{"formula": "HfFe2Pd9", "sg": "P4/mmm", "xc": "r²SCAN", "volume of the unit cell (Z = 1) [Å³]": 178.8}
{"formula": "CoPbS2", "sg": "P4/nmm", "xc": "PET-OMat-S (machine-learned potential)", "volume of the unit cell [Å³]": 159.4, "number of atoms in the cell": 8, "volume per atom [Å³]": 19.92}
{"formula": "AsSe2", "sg": "C2", "xc": "optB86b-vdW", "unit-cell volume [Å³]": 602.9, "number of formula units Z": 8}
{"formula": "NiAg8", "sg": "I4/mmm", "xc": "r²SCAN", "conventional cell volume (Z = 2) [Å³]": 296.7}
{"formula": "Be2CoFe", "sg": "P4/mmm", "xc": "r²SCAN", "conventional cell volume (Z = 1) [Å³]": 36.08}
{"formula": "As4NbTa", "sg": "P2/m", "xc": "PET-OMat-S (machine-learned potential)", "unit cell volume [Å³]": 221.6, "number of formula units Z": 2}
{"formula": "ordered GeS1.75Se0.25", "sg": "R3m", "xc": "PET-OMAD-S (machine-learned potential)", "unit cell volume (hexagonal axes, 36 atoms) [Å³]": 689.1}
{"formula": "AuKS2", "sg": "Pmmm", "xc": "PBEsol", "cell volume V (Z = 1) [Å³]": 103.1}
{"formula": "Sb4Si3", "sg": "P63/m", "xc": "PBEsol", "cell volume V (Z = 2) [Å³]": 439.3}
{"formula": "AuCuSn2", "sg": "P-3m1", "xc": "SevenNet-0 (machine-learned potential)", "volume of the unit cell (4 atoms) [Å³]": 85.17}
{"formula": "AcBrMgSn", "sg": "R-3m", "xc": "SevenNet-0+D3(BJ) (machine-learned potential)", "unit cell volume (hexagonal axes) [Å³]": 755.7, "number of atoms in the cell": 24}
{"formula": "AuPtW", "sg": "P4/nmm", "xc": "EAM (force field)", "remark": "doubtful: it relaxed to a cell whose proportions differ from the given one's by over 8%", "conventional cell volume (Z = 2) [Å³]": 98.96}
{"formula": "AsSiV6", "sg": "Pm-3", "xc": "PBE", "conventional cell volume [Å³]": 105.0, "number of atoms in the cell": 8}
{"formula": "GaIn2P3", "sg": "I-4m2", "xc": "PBE", "volume of the unit cell [Å³]": 294.9, "number of formula units Z": 2, "volume per atom [Å³]": 24.57}
{"formula": "Zr4PtCu", "sg": "I422", "xc": "PET-OMAD-S (machine-learned potential)", "cell volume V [Å³]": 227.2, "number of atoms in the cell": 12}
{"formula": "NaRuSn4", "sg": "I4/mcm", "xc": "r²SCAN", "unit cell volume (Z = 4) [Å³]": 549.4}
{"formula": "Ga2Mn2S5", "sg": "P-3m1", "xc": "r²SCAN+rVV10", "unit-cell volume [Å³]": 177.8, "number of formula units Z": 1, "volume per atom [Å³]": 19.75}
{"formula": "Co7IrNi2", "sg": "C2/m", "xc": "MACE-MPA-0 (machine-learned potential)", "unit-cell volume [Å³]": 228.8, "number of formula units Z": 2}
{"formula": "HfZrS3Se", "sg": "Pm", "xc": "rev-vdW-DF2", "unit cell volume (6 atoms) [Å³]": 137.7}
{"formula": "Ni2Pt4Si3", "sg": "Amm2", "xc": "AM05", "unit cell volume [Å³]": 240.5, "number of atoms in the cell": 18}
{"formula": "Ba4P2FCl", "sg": "C2/m", "xc": "PET-MAD-S 1.6 (machine-learned potential)", "cell volume V [Å³]": 525.7, "number of atoms in the cell": 16, "volume per atom [Å³]": 32.85}
{"formula": "CaCdMg2SeTe3", "sg": "C2/m", "xc": "PBEsol", "cell volume V [Å³]": 422.5, "number of atoms in the cell": 16}
{"formula": "AuBi7Cu8P16Se48", "sg": "C2", "xc": "HSE06+D3", "cell volume [Å³]": 3712, "number of atoms in the cell": 160}
{"formula": "Au2WS4", "sg": "I-42m", "xc": "LDA", "volume of the unit cell (Z = 2) [Å³]": 301.2, "volume per atom [Å³]": 21.51}
{"formula": "Au4In5Sn3", "sg": "I-42m", "xc": "MACE-MPA-0 (machine-learned potential)", "unit cell volume (Z = 2) [Å³]": 608.4, "volume per atom [Å³]": 25.35}
{"formula": "InAlP2", "sg": "P-4m2", "xc": "PBEsol", "unit cell volume [Å³]": 90.98, "number of formula units Z": 1}
{"formula": "Cl7F2Fe2K3", "sg": "Cm", "xc": "r²SCAN+U+rVV10", "volume of the conventional unit cell (Z = 2) [Å³]": 625.5}
{"formula": "alpha-NaVO3", "sg": "C2/c", "xc": "r²SCAN+rVV10", "unit cell volume [Å³]": 537.2, "number of formula units Z": 8}
{"formula": "Ga3InP2Sb2", "sg": "P-4m2", "xc": "HSE06", "unit cell volume [Å³]": 206.1, "number of atoms in the cell": 8}
{"formula": "Cd2RhScZn2", "sg": "Imm2", "xc": "mBEEF", "unit cell volume (12 atoms) [Å³]": 203.4}
{"formula": "Li7Sn2", "sg": "Cmmm", "xc": "PET-OMAD-S (machine-learned potential)", "unit cell volume [Å³]": 619.3, "number of atoms in the cell": 36, "volume per atom [Å³]": 17.20}
{"formula": "Hf2Ti4PdSb", "sg": "Pm", "xc": "PBEsol", "cell volume (8 atoms) [Å³]": 140.7}